Calculated properties

r2SCAN predicts that cubic Mg2Ni (No. 225) has a density of states within about 0.2 eV of the Fermi level of 0.374 states/eV per atom and a mean Fermi velocity of 7.938 10⁵ m/s.
r2SCAN+rVV10 gives tetragonal BrCl5TiTl2 (No. 107) an electrons per atom (filled shells, Tl 6s) of 2.0, a band centre from the valence band top (filled shells, Tl 6s) of -2.97 eV, an electrons per atom (filled shells, Tl 6p) of 0.7, an electrons per atom (filled shells, Ti 3d) of 2.4, an electrons per atom (filled shells, Br 4p) of 5.3 and a band centre from the valence band top (filled shells, Br 4p) of -1.31 eV.